{"compound": "Ag2ZnGeTe4", "space_group": "No. 7", "method": "HSE06+D3", "total magnetic moment per atom [μ_B/atom]": 0.00}
{"compound": "Ti2FeCo", "space_group": "No. 123", "system": "at the lattice parameters of Ti2FeIr", "method": "WC", "total magnetic moment per atom [μ_B/atom]": 0.23}